Pd7Pt7Li2 (Cm) by PET-OMat-S (machine-learned potential) => volume of the unit cell (32 atoms) 480.1 Å³
Mg4Y5La (P4/mmm) by r2SCAN => unit cell volume 293.7 Å³, number of formula units Z 1
Zn2Al3GaSe4S4 (P222) by MS1 => cell volume 315.7 Å³, number of formula units Z 1
AgHf (P4/nmm) by r2SCAN+D3 => cell volume V (4 atoms) 76.00 Å³, volume per atom 19.00 Å³
Pd4NaP2 (Cmmm) by PBEsol => unit-cell volume (14 atoms) 215.5 Å³
AuRbS2 (P4/mbm) by r2SCAN => volume of the conventional unit cell (8 atoms) 214.4 Å³
Mo2TiSiC2 (P6_3/mmc) by r2SCAN+SOC => unit cell volume (12 atoms) 140.6 Å³
FeRuNbSc (F-43m) by AM05 => cell volume (Z = 4) 236.1 Å³